Sc2CaS3 (#164) | r²SCAN | ρλ figure of merit along the worst transport axis 178 ×10⁻¹⁶ Ω m²
Be12Co (#139) | r²SCAN | ρλ figure of merit along the worst transport axis 20.7 ×10⁻¹⁶ Ω m²
Ga3Zn2Ba3 (#12) | r²SCAN | ρλ figure of merit along the worst transport axis 54.5 ×10⁻¹⁶ Ω m²
RuMnTiGe (#119) | r²SCAN | ρλ figure of merit along the worst transport axis 65.8 ×10⁻¹⁶ Ω m²